DFT results

Compound & Space group & Functional & Result \\
\hline
Cmc2$_1$ BaZnF$_4$ (110)/Fd$\bar{3}$m Si (100) & - & r²SCAN+rVV10 & work of separation W$_{sep}$ 1.17 J m-2; closest atomic contact across the interface 1.66 angstrom; dipole-induced potential shift at the interface -1.47 eV \\
Pt$_2$Mo & Immm & PET-OMAD-S (machine-learned potential) & min. optical phonon freq. at Γ (imag. as negative) 106.7 cm^-1 \\
Zn$_{23}$La$_6$Ge & Fm$\bar{3}$m & r2SCAN meta-GGA & La 5d PDOS at E$_F$ (states/eV/La atom) 0.85; La 4f PDOS at E$_F$ (states/eV/La atom) 0.081; Zn 3d PDOS at E$_F$ (states/eV/Zn atom) 0.007; Ge 4s PDOS at E$_F$ (states/eV/Ge atom) 0.007; Ge 4p PDOS at E$_F$ (states/eV/Ge atom) 0.39 \\
ZnIrHf & Cmcm & r2SCAN meta-GGA & total DOS at the Fermi energy calculated with SOC 0.34 per eV per atom; binding energy per atom relative to free atoms (SOC included) 5.45 eV/atom \\